When Ba₂Ca₂BiSbO (#107) is calculated with r²SCAN+rVV10 and r²SCAN, the mean longitudinal polar phonon is 23 meV.
We ran r²SCAN+rVV10 and r²SCAN on Sr₄OI₆ (#186) and found that its mean longitudinal polar phonon is 21 meV.
When Sc₄SeS₅ (#12) is calculated with r2SCAN meta-GGA, the mean longitudinal polar phonon is 44 meV.
When Sc₂(CN₂)₃ (scandium carbodiimide) (#12) is calculated with r2SCAN meta-GGA, the mean longitudinal polar phonon is 68 meV.
We ran r2SCAN meta-GGA on Nb2FeNiSn2 (I-42d) and found that its mean longitudinal polar phonon is 37 meV.
We ran r²SCAN+rVV10 and r²SCAN on TlYSe₂ (#166) and found that its mean longitudinal polar phonon is 21 meV.